Simulation summary

| Crystal | Space group | Functional | Conventional cell volume [Å³] | Number of formula units Z | Volume per atom [Å³] |
|---|---|---|---|---|---|
| Sr₄Ni₅Pd₃Sn₂Ge₆ | Fmm2 | DFT-r2SCAN | 1517 | 4 | 18.96 |